DFT results

At the DFT-r2SCAN level, Sr2Pd3 in Cmce shows a total spin moment of 0.00 μB/formula unit.
According to HISS, Co2RhPd12 in C2/m (remark: doubtful: the cells may be in different spin or electronic states, so their differences needn't come from the stated change; another spin order may be lower) has a total spin moment of 10.22 μB/formula unit.
At the r2SCAN+rVV10 level, NaLiTlMgSbSe4 in P63mc shows a total spin moment of 0.00 μB/formula unit.
According to DFT-r2SCAN, Gd2O3 in P6/mmm (remark: another spin order may be lower) has a total spin moment of 14.0 μB/formula unit.
According to DFT-r2SCAN, Mg2SiO4 in R-3 has a total spin moment of 0.00 μB/formula unit.
At the DFT-r2SCAN level, Mg3IrO6 in R-3 shows a total spin moment of 0.00 μB/formula unit.
At the DFT-r2SCAN level, Sc3GeN2 in P6_3/mmc shows a total spin moment of 0.00 μB/formula unit.
According to DFT-PBEsol, CuFe5Pt2 in Cmmm (remark: another spin order may be lower) has a total spin moment of 14.62 μB/formula unit.
At the r2SCAN+rVV10 level, Zr3ON in R-3 shows a total spin moment of 0.00 μB/formula unit.
At the PBE+U level, LiMn2ReO6 in R3 shows a total spin moment of 0.00 μB/formula unit.
According to r2SCAN+rVV10, RbZn2AlAs3 in P4_2/mmc has a total spin moment of 0.00 μB/formula unit.
According to r2SCAN+rVV10, Pr2IBrCl4 in Pm (remark: 4f moments left out) has a total spin moment of 0.00 μB/formula unit.
At the r2SCAN+U level, KPu2Cl7 in Cmmm shows a total spin moment of 0.00 μB/formula unit.
At the DFT-r2SCAN level, Y5Re2O12 in C2/m (remark: the magnetic order is undecided) shows a total spin moment of 0.00 μB/formula unit.
At the r2SCAN+rVV10 level, Mg3Sb2 in I-42d shows a total spin moment of 0.00 μB/formula unit.
At the r2SCAN+U level, Na2MnBr4 in Cmmm (remark: the magnetic order is undecided) shows a total spin moment of 5.00 μB/formula unit.
At the DFT-r2SCAN level, TiCoGe in P-62m shows a total spin moment of 0.00 μB/formula unit.
According to r2SCAN+rVV10, Y2ZnS4 thiospinel has a total spin moment of 0.00 μB/formula unit.
At the optB86b-vdW level, NaLi5MgTe4 in Pmmn shows a total spin moment of 0.00 μB/formula unit.
According to DFT-r2SCAN, W2NiPt8 in C2/m has a total spin moment of 1.0 μB/formula unit.
According to DFT-r2SCAN, VMoAs2 in Pmc2_1 has a total spin moment of 0.00 μB/formula unit.
At the r2SCAN+rVV10 level, Sm3Cu3Sb4 in I-43d (remark: 4f moments left out) shows a total spin moment of 0.00 μB/formula unit.
According to r2SCAN+rVV10, Cs3K3Ba4Ta2O12 in C2/m has a total spin moment of 0.00 μB/formula unit.
At the DFT-r2SCAN level, AuZn2 in I4/mmm shows a total spin moment of 0.00 μB/formula unit.
At the r2SCAN+rVV10 level, CsSnBr3 in P-1 shows a total spin moment of 0.00 μB/formula unit.
According to DFT-r2SCAN, Mg2Be3(PO4)3(OH)·6H2O in P63 has a total spin moment of 0.00 μB/formula unit.
According to DFT-PBEsol, CrWCo10 in Cm (remark: doubtful; another spin order may be lower) has a total spin moment of 9.40 μB/formula unit.
According to HSE06+D3, YCuOSe in P4/nmm has a total spin moment of 0.00 μB/formula unit.
According to DFT-r2SCAN, Ba9P4Br6 in C2/m has a total spin moment of 0.00 μB/formula unit.
According to r2SCAN+rVV10, Fe3CoNi2Ge3 in Amm2 (remark: another spin order may be lower) has a total spin moment of 8.15 μB/formula unit.
At the DFT-r2SCAN level, Y4Rh9Si5 in R-3m shows a total spin moment of 0.00 μB/formula unit.
According to r2SCAN+rVV10, SbCr2AlO6 in R3 (remark: another spin order may be lower) has a total spin moment of 6.0 μB/formula unit.